triclinic AuSeO3 (P-1, no. 2) was studied in r²SCAN+rVV10, where its main component Vzz of the EFG tensor at Se equals -36.0 ×10²¹ V/m² and its ηQ(Se) equals 0.05.

monoclinic Pd5P2 (C2/c, no. 15) was studied in DFT (r2SCAN), where its main component Vzz of the EFG tensor at P equals 1.91 ×10²¹ V/m² and its ηQ(P) equals 0.37.

tetragonal Rb2RhBr2Cl4 (I4/mmm, no. 139) was studied in r²SCAN+rVV10, where its main component Vzz of the EFG tensor at Rb equals -0.17 ×10²¹ V/m², its ηQ(Rb) equals 0.00, its modulus of the rubidium nuclear quadrupole coupling e²Qq/h equals 0.533 MHz, its highest Rb NQR frequency equals 0.266 MHz, its main component Vzz of the EFG tensor at Rh equals 9.53 ×10²¹ V/m² and its ηQ(Rh) equals 0.00.

Within DFT (r2SCAN), tetragonal Hf2NbGe2 (P4/mbm, no. 127) is found to have a main component Vzz of the EFG tensor at Hf of -9.60 ×10²¹ V/m², a ηQ(Hf) of 0.41, a modulus of the hafnium nuclear quadrupole coupling e²Qq/h of 782 MHz, a highest Hf NQR frequency of 165 MHz, a main component Vzz of the EFG tensor at Nb of -0.87 ×10²¹ V/m² and a ηQ(Nb) of 0.00.